r2SCAN+U predicts that Ca2CrVO7 (Cm) has a B0 of 80 GPa.
GGA-PBEsol predicts that AmBr3 (P6_3/m) (remark: doubtful) has a mean density of states in a window of roughly ±0.2 eV centred on EF of 1.815 states/eV per atom and a spin polarization around the Fermi energy of 100 %.
r²SCAN predicts that Be2PN3 (Cmc21) (at 600 K) has a 3rd-order/2nd-order force ratio in percent for thermal displacements with classical statistics of 15, a % of heat-carrying phonon scattering from 4ph processes of 7 and a coherence contribution to lattice thermal conductivity in percent of 1.
vdW-DF-cx gives NaNbS3 (R-3) a B0 of 35 GPa.
r²SCAN predicts that a SiB3(120) slab (Imma) has a surface energy of 2.15 J/m2.
r²SCAN predicts that MoPt6Au (P4/mmm) has a nearest-neighbour Mo–Pt distance of 2.73 Å, a nearest-neighbour Pt–Pt distance of 2.73 Å and a nearest-neighbour Pt–Au distance of 2.80 Å.
r²SCAN gives Ag4PaF10 (I4/m) an intraband plasma frequency of 0.38 eV, a Fermi velocity vF (rms) of 0.27 ×10⁵ m/s, a bulk resistivity × electron mean free path of 102 ×10⁻¹⁶ Ω m², a ħω_p,min of 0.35 eV, a maximum plasma frequency of 0.42 eV and a ρλ along the most favorable axis of 82.1 ×10⁻¹⁶ Ω m².
r2SCAN+U predicts that Ca4VO5 (I4/m) has an atomic volume of 12.9 A^3/atom.
r2SCAN with the coupling to phonons gives Ti2ZnGa3 (Cmmm) a γ (r2SCAN) of 7.53 mJ/(mol K²).
r²SCAN predicts that CsRuIr3As4 (Pma2) has a ρ_calc of 7.49 g cm⁻³, an E_compound − E_competing phases of 50 meV per atom, an atomization energy per atom of 4.89 eV atom⁻¹ and a density of states at the Fermi energy of 0.10 per eV per atom.
r2SCAN+rVV10 predicts that Cs3In2Br9 (P6_3/mmc) has a one-dimensional r.m.s. amplitude of vibration of cesium atoms at 298 K of 0.180 Å, a one-dimensional r.m.s. amplitude of vibration of indium atoms at 298 K of 0.142 Å and a one-dimensional r.m.s. amplitude of vibration of bromine atoms at 298 K of 0.165 Å.
r²SCAN gives BaCuAs2O7 (P2_1/c) an atomic volume of 14.6 A^3/atom.